Calculations on Nb8NiPt3 in I4mm, No. 107 with HISS yield a cell volume (24 atoms) of 398.5 Å³.

Calculations on Co2PtSi6 in Immm, No. 71 with DFT (PBEsol) yield a volume of the conventional unit cell of 243.7 Å³, a number of formula units Z of 2 and a volume per atom of 13.54 Å³.

Calculations on Br3K2Rb in P1, No. 1 with r2SCAN+D4 yield a conventional cell volume (12 atoms) of 450.8 Å³ and a volume per atom of 37.57 Å³.

With r2SCAN meta-GGA, we obtain for MoNb2W3 in P4/mmm, No. 123 a cell volume of 98.77 Å³ and a number of formula units Z of 1.

With DFT-LDA, we obtain for Hg4SSeTe2 in P4/mmm, No. 123 a unit cell volume of 194.0 Å³, a number of atoms in the cell of 8 and a volume per atom of 24.26 Å³.

With PW91, we obtain for alpha-quartz SiO2 in P3221 a cell volume of 114.6 Å³ and a number of atoms in the cell of 9.

With vdW-DF-cx, we obtain for perovskite O3ScSm a conventional cell volume (Z = 4) of 251.0 Å³.

Calculations on HfTiV2Ge2 in I4mm with SCAN+rVV10 yield a unit cell volume (12 atoms) of 185.1 Å³ and a volume per atom of 15.43 Å³.

Calculations on LiLaTiO4 in P4/nmm with r2SCAN meta-GGA yield a unit cell volume of 171.6 Å³ and a number of atoms in the cell of 14.

With r2SCAN meta-GGA, we obtain for GaLa2Y in Cmcm, No. 63 a unit cell volume of 514.7 Å³ and a number of formula units Z of 4.

Calculations on Al3As4In2P in Imm2, No. 44 with WC yield a volume of the unit cell of 494.8 Å³ and a number of atoms in the cell of 20.

With DFT (PBEsol), we obtain for ReS9TeW in P3m1, No. 156 a cell volume V (12 atoms) of 343.7 Å³.

With SCAN, we obtain for Ir a volume of the conventional unit cell (4 atoms) of 54.33 Å³.

With PET-OMAD-S (machine-learned potential), we obtain for GaN3ScY in P3m1, No. 156 a conventional cell volume (6 atoms) of 69.43 Å³ and a volume per atom of 11.57 Å³.

With DFT (PBE), we obtain for Al2AsNa2Si in P4mm, No. 99 a unit cell volume of 130.7 Å³, a number of formula units Z of 1 and a volume per atom of 21.79 Å³.

With DFT (PBEsol), we obtain for Al2In3P5 in R3m, No. 160 a volume of the unit cell (hexagonal axes) of 700.3 Å³ and a number of formula units Z of 3.

Calculations on CuO2Pd in R-3m, No. 166 with r2SCAN meta-GGA yield a cell volume (hexagonal axes) of 133.0 Å³ and a number of atoms in the cell of 12.

With r2SCAN meta-GGA, we obtain for antipolar orthorhombic O2Zr a unit cell volume of 271.2 Å³ and a number of atoms in the cell of 24.

With SevenNet-l3i5 (machine-learned potential), we obtain for Hg2Mn2S3Te in Pmmm, No. 47 (remark: not the ground state) a cell volume of 173.0 Å³ and a number of formula units Z of 1.

Calculations on CuLuO2 in P63/mmc, No. 194 with r2SCAN meta-GGA yield a unit cell volume (Z = 2) of 115.8 Å³.

With r2SCAN meta-GGA, we obtain for Ni3Mg in I4/mmm a unit cell volume of 94.44 Å³ and a number of formula units Z of 2.

Calculations on ErCuP2 in Pnma with r2SCAN meta-GGA yield a unit cell volume (16 atoms) of 265.0 Å³.

With DFT (PBEsol), we obtain for alpha-GeTa3 a volume of the unit cell (32 atoms) of 544.4 Å³.

With SevenNet-0 (machine-learned potential), we obtain for AlCoIrTa in P4mm, No. 99 a unit cell volume of 54.96 Å³, a number of atoms in the cell of 4 and a volume per atom of 13.74 Å³.

With r2SCAN meta-GGA, we obtain for CuLaSiTa in P4/nmm, No. 129 a cell volume V (Z = 4) of 324.2 Å³.

With TM, we obtain for cubic perovskite GeO3Ti a unit-cell volume of 57.81 Å³, a number of formula units Z of 1 and a volume per atom of 11.56 Å³.

Calculations on Ga2CS in P-4m2 with SCAN yield a unit-cell volume of 64.18 Å³, a number of atoms in the cell of 4 and a volume per atom of 16.04 Å³.

Calculations on Ba2O9V3 in P21, No. 4 with r2SCAN meta-GGA yield a cell volume V (Z = 2) of 417.2 Å³.

Calculations on InP with SevenNet-l3i5+D3(BJ) (machine-learned potential) yield a unit cell volume of 204.7 Å³ and a number of formula units Z of 4.

With r2SCAN+rVV10, we obtain for Cl4Cs2CuI2 in I4/mmm, No. 139 a unit-cell volume of 577.1 Å³, a number of atoms in the cell of 18 and a volume per atom of 32.06 Å³.

With PET-MAD-S 1.6 (machine-learned potential), we obtain for CuMo in Pmmn, No. 59 a cell volume (4 atoms) of 56.16 Å³.

Calculations on C16H16N2O4Se in C2/c, No. 15 with r2SCAN+rVV10 yield a unit cell volume of 1470 Å³ and a number of formula units Z of 4.